Computed values

r2SCAN gives Ti₃Zn (space group No. 139) a mass density of 5.36 g/cm³.
r2SCAN predicts that LiZnIn2 (space group R-3m) has a mass density of 6.033 g/cm³, a mean nearest-neighbour (NN) spacing of 2.939 Å, a unit cell dimension a of 3.239 Å, a unit-cell parameter c of 27.45 Å and a mean Li-site bond distance (CN = 12) of 3.112 Å.